{"compound": "δ-titanium nitride", "method": "r²SCAN", "r2SCAN pairing gap variation over the Fermi surface, with spin-orbit correction if any [%]": 36, "defect-free London length λL [nm]": 33, "ξ_clean (r²SCAN, incl. spin-orbit coupling correction, if any) [nm]": 49, "product λ⟨ω²⟩ of EPC constant and mean square phonon frequency in r2SCAN, with any SOC correction [meV²]": 1271, "logarithmic average phonon frequency ω_log in r2SCAN, including any spin-orbit correction [meV]": 33.6}